Computed values

Ho₄IrIn (F4̄3m, cubic) was studied in r2SCAN, where its 450 nm reflectance equals 54 %, its 550 nm reflectance equals 47 %, its 633 nm reflectance equals 45 % and its 650 nm reflectance equals 47 %. Li₂HgBr₄ (I4̄2m, tetragonal) (at a pressure of 0.5 GPa) was studied in r2SCAN+D4, where its frequency of the lowest Γ-point optical mode (negative values denote imaginary frequencies) equals 43.61 cm⁻¹, its direction-averaged optical dielectric constant equals 3.460, its direction-averaged n(0) equals 1.860 and its birefringence (n_e − n_o) equals -0.007. Within r2SCAN, Ta6Mo (I4/mmm) is found to have a free-carrier plasma frequency of 7.33 eV, an RMS Fermi velocity of 5.74 ×10⁵ m/s, a λ × ρ_0 of 5.59 ×10⁻¹⁶ Ω m², a minimum plasma energy ħω_p of 5.99 eV, a highest plasma frequency ω_p in any direction of 7.92 eV and an electrical resistivity times electron mean free path (ρ·λ) for transport along the best axis of 4.74 ×10⁻¹⁶ Ω m². Ti₂V₂Co (I4/mmm, tetragonal) was studied in r2SCAN, where its crystallographic density D_x equals 6.13 g/cm3, its decomposition energy (negative if stable) equals 21 meV/atom, its cohesive energy equals 4.82 eV/atom and its DOS at E_F equals 1.08 per eV per atom. Ti₂Ta₃B₆ (Amm2, orthorhombic) was studied in r2SCAN, where its E_form equals -0.96 eV/atom. Within r2SCAN+U, CrNbF6 (P-1) is found to have a valence-band separation E_v1 − E_v2 within the VBM spin channel of 0.26 eV. Within r2SCAN, Sr₁₀(AsO₄)₆S (P3̄, trigonal) is found to have a cell volume per atom of 15.8 Å^3/atom. In₄AlGaP₄Sb₂ (P1, triclinic) (keeping the In₄AlGaAs₄Sb₂ lattice) was studied in HSE06, where its theoretical energy band gap equals 0.44 eV. Within PET-OMAD-S (machine-learned potential), GaBP₂ (Pmc2₁, orthorhombic) is found to have a shear modulus (VRH average) of 75.43 GPa, a Hill-averaged Young's modulus of 185.0 GPa, a Poisson's ratio (Hill) of 0.226, a Vickers hardness (empirical model) of 11.39 GPa, a polycrystalline longitudinal sound velocity of 7.444 km s⁻¹ and a polycrystalline transverse sound velocity of 4.428 km s⁻¹. ZrNb3O6 (R-3) was studied in HSE06+SOC, where its undoped Seebeck coefficient at 900 K in the density-of-states scattering model equals 623 uV/K. Within r2SCAN, MgPdCuIn (F4̄3m, cubic) is found to have a 450 nm reflectance of 46 %, a 550 nm reflectance of 23 %, a 633 nm reflectance of 80 % and a 650 nm reflectance of 85 %. BaBi3 (Pm-3m) was studied in r2SCAN+rVV10, where its cell volume per atom equals 33.3 Å^3/atom. Within Boltzmann equation in r2SCAN+rVV10, Cs4Cd2GeSiTe8 (P-42m) is found to have an anisotropy factor κ_lat(max)/κ_lat(min) at T = 300 K from the BTE with the r2SCAN meta-GGA of 2.06, a lowest directional κ_L at 300 K (r2SCAN, phonon BTE) of 0.62 W m⁻¹ K⁻¹, a mode-averaged phonon linewidth normalized by frequency at 300 K in r2SCAN with van der Waals corrections of 2.6 % and an isotropic average of the lattice thermal conductivity tensor at 300 K (Boltzmann transport, r2SCAN meta-GGA) of 0.84 W m⁻¹ K⁻¹. Within BLYP, a neutral Fe interstitial in CaRuFeP2 (I-4m2) (25-atom cell) is found to have a density of states within about 0.4 eV of the Fermi energy of 0.460 states/eV per atom, a near-E_F spin polarization of -9.08 %, a net spin magnetic moment per cell of 1.195 μB and a maximum spin magnetic moment on a single atom of 0.891 μB. Li₄FeIrO₆ (C2, monoclinic) was studied in r2SCAN+U, where its E_form equals -1.79 eV/atom. Within TM, Mg4PdBi (C2/c) (remark: doubtful: it includes the strain energy of another functional's geometry) is found to have an E_form of -0.28 eV/atom. Ca₂Co₂BSi (Immm, orthorhombic) ((100) in-plane biaxial strain of -3%) was studied in PBEsol, where its cell volume per atom equals 16.8 Å^3/atom. AgInTe₂ (Pna2₁, orthorhombic) was studied in r2SCAN+rVV10, where its elastic stiffness constant C11 equals 61.9 GPa, its elastic stiffness constant C12 equals 37.5 GPa, its elastic stiffness constant C13 equals 30.4 GPa, its elastic stiffness constant C22 equals 61.1 GPa, its elastic stiffness constant C23 equals 30.9 GPa and its elastic stiffness constant C33 equals 75.6 GPa. An Al vacancy in Al₆Ge₅ (R3̄c, rhombohedral) was studied in r2SCAN with HSE06 band edges, where its number of unpaired electrons (q = -1) equals 0.00, its number of unpaired electrons (q = -2) equals 1 and its number of unpaired electrons (q = -3) equals 0.00. Within r2SCAN, the (011̄2) surface of Pd₃S₂ (R32, rhombohedral) is found to have a γ_surf of 0.70 J/m2. Rb2KTeH (P4/mmm) was studied in r2SCAN, where its cell volume per atom equals 33.8 Å^3/atom. Ga₂Se (R3̄, rhombohedral) was studied in r2SCAN+rVV10, where its magnetic moment equals 0.00 μ_B/atom. Within r2SCAN, Rh₂MnAl (Fm3̄m, cubic) is found to have a dω_max/dP of 2.9 cm-1/GPa, a Grüneisen parameter γ_i of the highest-wavenumber mode of 1.93, a lowest mode Grüneisen constant from 50 cm-1 upwards of 1.88 and a bulk modulus B of 197 GPa. Mg₄P₆N₁₂Te (I4̄3m, cubic) was studied in r2SCAN, where its E_form equals -0.96 eV/atom.